Calculated properties

| crystal | symmetry | theory | P-site V_zz [×10²¹ V/m²] | phosphorus electric field gradient (EFG) asymmetry parameter | N-site V_zz [×10²¹ V/m²] | nitrogen electric field gradient (EFG) asymmetry parameter | magnitude of the N quadrupole coupling constant [MHz] | highest ν_NQR(N) [MHz] |
|---|---|---|---|---|---|---|---|---|
| Hf4AuPN2 | P-6m2 | r2SCAN | 0.74 | 0.00 | -0.44 | 0.00 | 0.217 | 0.163 |